Calculations on NiCu3Al7 (Cm) with r²SCAN yield a volumetric mass density of 4.44 g cm⁻³, a ΔE vs. competing phases of 25 meV/atom, a cohesion energy of 4.07 eV atom⁻¹ and a density of states at the Fermi energy of 0.20 per eV per atom.
With r²SCAN, we obtain for La2Pd2O5 (P42/m) a volumetric mass density of 7.48 g cm⁻³, a ΔE vs. competing phases of -60 meV/atom and a cohesion energy of 5.76 eV atom⁻¹. In experiments on it, the density is 7.555 g/cm³ (powder, X-ray).
With r2SCAN+rVV10, we obtain for RbAgO2 (Cmcm) a volumetric mass density of 4.62 g cm⁻³, a ΔE vs. competing phases of 9 meV/atom and a cohesion energy of 3.20 eV atom⁻¹.
With r²SCAN, we obtain for Ca3La2Ge3O12 (Ia-3d) a volumetric mass density of 4.76 g cm⁻³, a ΔE vs. competing phases of 79 meV/atom and a cohesion energy of 5.79 eV atom⁻¹.